Computed values

compound & symmetry & system & functional & remark & cell spin magnetic moment [μB] & largest single-site spin moment (m_max) [μB] \\
\hline
monoclinic TiMnO4 & P21/c, #14 & neutral titanium on the manganese site, supercell size: 36 atoms & r²SCAN & - & 3 & 2.563 \\
wurtz-stannite Ag2CdSiS4 & - & substitutional antimony on the silicon site, substituted fraction x = 1/4 & r2SCAN+rVV10 & - & 1 & 0.242 \\
15R-zinc monosulfide & - & substitutional antimony on the sulfur site (site 4 of 5), with 6.67% antimony & r²SCAN & doubtful: the moment doesn't fit the electron count, so bands are partly filled on this k-mesh & 0.752 & 0.192 \\
tetragonal Cu2MnGeS4 & I-42m, #121 & substitutional mercury on the copper site, substituted fraction x = 1/8 & optPBE-vdW & - & 19.02 & 4.045 \\
trigonal Cd5ZnS3Se3 & P3m1, #156 & neutral cadmium vacancy defect (site 1 of 5), supercell size: 36 atoms & r²SCAN & doubtful: the moment doesn't fit the electron count, so bands are partly filled on this k-mesh & 1.111 & 0.169 \\